Simulation summary

We ran DFT-r2SCAN on BaCu4S4 in I4/m and found that its intraband plasma frequency is 2.42 eV, its square root of the mean-square Fermi velocity is 2.84 ×10⁵ m/s, its ρ·λ is 25.2 ×10⁻¹⁶ Ω m², its lowest Drude plasma frequency is 1.93 eV, its largest principal value of ω_p is 3.18 eV and its ρλ along the most favorable axis is 13.7 ×10⁻¹⁶ Ω m².
We ran DFT-r2SCAN on GdMgAg2 in Fm-3m and found that its intraband plasma frequency is 4.81 eV, its square root of the mean-square Fermi velocity is 5.24 ×10⁵ m/s and its ρ·λ is 12.2 ×10⁻¹⁶ Ω m².
We ran r²SCAN+U on K2NiRh3F12 in R-3m and found that its intraband plasma frequency is 0.73 eV, its square root of the mean-square Fermi velocity is 1.04 ×10⁵ m/s, its ρ·λ is 116 ×10⁻¹⁶ Ω m², its lowest Drude plasma frequency is 0.01 eV, its largest principal value of ω_p is 0.89 eV and its ρλ along the most favorable axis is 77.3 ×10⁻¹⁶ Ω m².
When ScHf3Rh4 in Pmmm is calculated with DFT-r2SCAN, the intraband plasma frequency is 5.57 eV, the square root of the mean-square Fermi velocity is 5.40 ×10⁵ m/s, the ρ·λ is 9.15 ×10⁻¹⁶ Ω m², the lowest Drude plasma frequency is 4.31 eV, the largest principal value of ω_p is 6.39 eV and the ρλ along the most favorable axis is 7.35 ×10⁻¹⁶ Ω m².
We ran DFT-r2SCAN on cubic MnCoRuSn in F-43m, no. 216 and found that its intraband plasma frequency is 3.76 eV, its square root of the mean-square Fermi velocity is 5.04 ×10⁵ m/s and its ρ·λ is 17.6 ×10⁻¹⁶ Ω m².
When CaPd3B in P21/m is calculated with DFT-r2SCAN, the intraband plasma frequency is 3.74 eV, the square root of the mean-square Fermi velocity is 6.02 ×10⁵ m/s, the ρ·λ is 22.7 ×10⁻¹⁶ Ω m², the lowest Drude plasma frequency is 2.93 eV, the largest principal value of ω_p is 4.18 eV and the ρλ along the most favorable axis is 19.1 ×10⁻¹⁶ Ω m².
When monoclinic Ni3Cu4Zn in C2/m, no. 12 is calculated with DFT-r2SCAN, the intraband plasma frequency is 5.25 eV, the square root of the mean-square Fermi velocity is 4.73 ×10⁵ m/s, the ρ·λ is 8.90 ×10⁻¹⁶ Ω m², the lowest Drude plasma frequency is 4.81 eV, the largest principal value of ω_p is 5.55 eV and the ρλ along the most favorable axis is 7.22 ×10⁻¹⁶ Ω m².
We ran r²SCAN+rVV10 on monoclinic Ca5Zn2Bi5 in C2/m, no. 12 and found that its intraband plasma frequency is 2.30 eV, its square root of the mean-square Fermi velocity is 4.02 ×10⁵ m/s, its ρ·λ is 41.6 ×10⁻¹⁶ Ω m², its lowest Drude plasma frequency is 1.52 eV, its largest principal value of ω_p is 2.83 eV and its ρλ along the most favorable axis is 29.0 ×10⁻¹⁶ Ω m².
When rhombohedral BiNi4O8 in R-3, no. 148 is calculated with r²SCAN+U, the intraband plasma frequency is 0.65 eV, the square root of the mean-square Fermi velocity is 1.72 ×10⁵ m/s, the ρ·λ is 283 ×10⁻¹⁶ Ω m², the lowest Drude plasma frequency is 0.64 eV, the largest principal value of ω_p is 0.65 eV and the ρλ along the most favorable axis is 276 ×10⁻¹⁶ Ω m².
We ran DFT-r2SCAN on trigonal Y2RhGa6 in P-3m1, no. 164 and found that its intraband plasma frequency is 4.12 eV, its square root of the mean-square Fermi velocity is 4.36 ×10⁵ m/s, its ρ·λ is 13.7 ×10⁻¹⁶ Ω m², its lowest Drude plasma frequency is 3.98 eV, its largest principal value of ω_p is 4.39 eV and its ρλ along the most favorable axis is 12.2 ×10⁻¹⁶ Ω m².
When cubic Ti3Zn in Pm-3m, no. 221 is calculated with DFT-r2SCAN, the intraband plasma frequency is 2.49 eV, the square root of the mean-square Fermi velocity is 2.02 ×10⁵ m/s and the ρ·λ is 18.2 ×10⁻¹⁶ Ω m².
When tetragonal Sc3Mg4Ag in P4/mmm, no. 123 is calculated with DFT-r2SCAN, the intraband plasma frequency is 3.04 eV, the square root of the mean-square Fermi velocity is 3.35 ×10⁵ m/s, the ρ·λ is 19.5 ×10⁻¹⁶ Ω m², the lowest Drude plasma frequency is 2.92 eV, the largest principal value of ω_p is 3.09 eV and the ρλ along the most favorable axis is 18.8 ×10⁻¹⁶ Ω m².
We ran DFT-r2SCAN on hexagonal Ti3Ni3GeSi2 in P-62m, no. 189 and found that its intraband plasma frequency is 1.81 eV, its square root of the mean-square Fermi velocity is 1.66 ×10⁵ m/s, its ρ·λ is 27.1 ×10⁻¹⁶ Ω m², its lowest Drude plasma frequency is 1.55 eV, its largest principal value of ω_p is 2.25 eV and its ρλ along the most favorable axis is 20.5 ×10⁻¹⁶ Ω m².
We ran DFT-r2SCAN on rhombohedral Mn2Ni3As in R-3m, no. 166 and found that its intraband plasma frequency is 4.41 eV, its square root of the mean-square Fermi velocity is 5.41 ×10⁵ m/s, its ρ·λ is 14.4 ×10⁻¹⁶ Ω m², its lowest Drude plasma frequency is 3.42 eV, its largest principal value of ω_p is 5.91 eV and its ρλ along the most favorable axis is 8.45 ×10⁻¹⁶ Ω m².
When monoclinic CoGe13Si17P in Pm, no. 6 is calculated with DFT-r2SCAN, the intraband plasma frequency is 1.46 eV, the square root of the mean-square Fermi velocity is 6.09 ×10⁵ m/s, the ρ·λ is 147 ×10⁻¹⁶ Ω m², the lowest Drude plasma frequency is 0.02 eV, the largest principal value of ω_p is 2.15 eV and the ρλ along the most favorable axis is 69.2 ×10⁻¹⁶ Ω m².
We ran DFT-r2SCAN on cubic NbVMo2 in Fm-3m, no. 225 and found that its intraband plasma frequency is 7.80 eV, its square root of the mean-square Fermi velocity is 7.79 ×10⁵ m/s and its ρ·λ is 6.53 ×10⁻¹⁶ Ω m².
We ran DFT-r2SCAN on V11W2 in R-3m and found that its intraband plasma frequency is 2.64 eV, its square root of the mean-square Fermi velocity is 2.54 ×10⁵ m/s, its ρ·λ is 20.7 ×10⁻¹⁶ Ω m², its lowest Drude plasma frequency is 2.42 eV, its largest principal value of ω_p is 2.74 eV and its ρλ along the most favorable axis is 20.0 ×10⁻¹⁶ Ω m².
When SrPd9As2 in I41/amd is calculated with DFT-r2SCAN, the intraband plasma frequency is 3.02 eV, the square root of the mean-square Fermi velocity is 3.61 ×10⁵ m/s, the ρ·λ is 21.8 ×10⁻¹⁶ Ω m², the lowest Drude plasma frequency is 2.26 eV, the largest principal value of ω_p is 4.15 eV and the ρλ along the most favorable axis is 12.6 ×10⁻¹⁶ Ω m².
When CaCoNiAs2 in I-4m2 is calculated with DFT-r2SCAN, the intraband plasma frequency is 3.94 eV, the square root of the mean-square Fermi velocity is 5.16 ×10⁵ m/s, the ρ·λ is 17.8 ×10⁻¹⁶ Ω m², the lowest Drude plasma frequency is 3.85 eV, the largest principal value of ω_p is 4.13 eV and the ρλ along the most favorable axis is 16.2 ×10⁻¹⁶ Ω m².
We ran DFT-r2SCAN on orthorhombic SrMgCuGa2 in Imm2, no. 44 and found that its intraband plasma frequency is 5.10 eV, its square root of the mean-square Fermi velocity is 6.78 ×10⁵ m/s, its ρ·λ is 13.7 ×10⁻¹⁶ Ω m², its lowest Drude plasma frequency is 4.57 eV, its largest principal value of ω_p is 5.62 eV and its ρλ along the most favorable axis is 12.7 ×10⁻¹⁶ Ω m².
We ran DFT-r2SCAN on orthorhombic Pd8AuBi2 in Imm2, no. 44 and found that its intraband plasma frequency is 3.64 eV, its square root of the mean-square Fermi velocity is 3.98 ×10⁵ m/s, its ρ·λ is 16.9 ×10⁻¹⁶ Ω m², its lowest Drude plasma frequency is 3.35 eV, its largest principal value of ω_p is 3.82 eV and its ρλ along the most favorable axis is 15.4 ×10⁻¹⁶ Ω m².
When monoclinic CsCo2P6O18 in C2/m, no. 12 is calculated with r²SCAN+U, the intraband plasma frequency is 0.55 eV, the square root of the mean-square Fermi velocity is 0.91 ×10⁵ m/s, the ρ·λ is 149 ×10⁻¹⁶ Ω m², the lowest Drude plasma frequency is 0.03 eV, the largest principal value of ω_p is 0.96 eV and the ρλ along the most favorable axis is 49.9 ×10⁻¹⁶ Ω m².
We ran DFT-r2SCAN on Tb4IrIn in F-43m and found that its intraband plasma frequency is 1.52 eV, its square root of the mean-square Fermi velocity is 1.94 ×10⁵ m/s and its ρ·λ is 45.3 ×10⁻¹⁶ Ω m².
When rhombohedral Sr3LaRh8 in R3m, no. 160 is calculated with DFT-r2SCAN, the intraband plasma frequency is 4.12 eV, the square root of the mean-square Fermi velocity is 3.43 ×10⁵ m/s, the ρ·λ is 11.2 ×10⁻¹⁶ Ω m², the lowest Drude plasma frequency is 3.95 eV, the largest principal value of ω_p is 4.20 eV and the ρλ along the most favorable axis is 10.7 ×10⁻¹⁶ Ω m².
We ran DFT-r2SCAN on orthorhombic MgPdGa in Pnma, no. 62 and found that its intraband plasma frequency is 5.24 eV, its square root of the mean-square Fermi velocity is 7.63 ×10⁵ m/s, its ρ·λ is 14.4 ×10⁻¹⁶ Ω m², its lowest Drude plasma frequency is 4.01 eV, its largest principal value of ω_p is 6.59 eV and its ρλ along the most favorable axis is 9.14 ×10⁻¹⁶ Ω m².
We ran r²SCAN+rVV10 on rhombohedral MgRh2Bi4 in R-3m, no. 166 and found that its intraband plasma frequency is 4.12 eV, its square root of the mean-square Fermi velocity is 5.92 ×10⁵ m/s, its ρ·λ is 18.3 ×10⁻¹⁶ Ω m², its lowest Drude plasma frequency is 2.94 eV, its largest principal value of ω_p is 4.60 eV and its ρλ along the most favorable axis is 14.8 ×10⁻¹⁶ Ω m².
We ran DFT-r2SCAN on tetragonal Au2InAl3 in P-4m2, no. 115 and found that its intraband plasma frequency is 7.35 eV, its square root of the mean-square Fermi velocity is 11.9 ×10⁵ m/s, its ρ·λ is 11.4 ×10⁻¹⁶ Ω m², its lowest Drude plasma frequency is 7.00 eV, its largest principal value of ω_p is 7.52 eV and its ρλ along the most favorable axis is 10.9 ×10⁻¹⁶ Ω m².
We ran DFT-r2SCAN on orthorhombic La2Al3Ge4 in Cmce, no. 64 and found that its intraband plasma frequency is 3.16 eV, its square root of the mean-square Fermi velocity is 5.02 ×10⁵ m/s, its ρ·λ is 29.0 ×10⁻¹⁶ Ω m², its lowest Drude plasma frequency is 1.89 eV, its largest principal value of ω_p is 4.56 eV and its ρλ along the most favorable axis is 17.6 ×10⁻¹⁶ Ω m².
When NiCu2Au2 in C2/m is calculated with DFT-r2SCAN, the intraband plasma frequency is 6.28 eV, the square root of the mean-square Fermi velocity is 6.92 ×10⁵ m/s, the ρ·λ is 8.89 ×10⁻¹⁶ Ω m², the lowest Drude plasma frequency is 6.18 eV, the largest principal value of ω_p is 6.35 eV and the ρλ along the most favorable axis is 8.46 ×10⁻¹⁶ Ω m².
We ran DFT-r2SCAN on CaY3Ru2 in P4/mmm and found that its intraband plasma frequency is 3.83 eV, its square root of the mean-square Fermi velocity is 4.81 ×10⁵ m/s, its ρ·λ is 17.4 ×10⁻¹⁶ Ω m², its lowest Drude plasma frequency is 3.36 eV, its largest principal value of ω_p is 4.62 eV and its ρλ along the most favorable axis is 11.8 ×10⁻¹⁶ Ω m².
We ran DFT-r2SCAN on orthorhombic CaAg2Sn in Pmmn, no. 59 and found that its intraband plasma frequency is 3.00 eV, its square root of the mean-square Fermi velocity is 6.02 ×10⁵ m/s, its ρ·λ is 35.1 ×10⁻¹⁶ Ω m², its lowest Drude plasma frequency is 2.68 eV, its largest principal value of ω_p is 3.43 eV and its ρλ along the most favorable axis is 29.1 ×10⁻¹⁶ Ω m².
We ran DFT-r2SCAN on orthorhombic Ca2LaSi4 in Immm, no. 71 and found that its intraband plasma frequency is 3.36 eV, its square root of the mean-square Fermi velocity is 4.94 ×10⁵ m/s, its ρ·λ is 22.9 ×10⁻¹⁶ Ω m², its lowest Drude plasma frequency is 2.67 eV, its largest principal value of ω_p is 4.36 eV and its ρλ along the most favorable axis is 14.9 ×10⁻¹⁶ Ω m².